r2SCAN meta-GGA run on Ra2HfO4 (I4/mmm) finished: unit cell volume (Z = 2) = 247.2 Å³, volume per atom = 17.66 Å³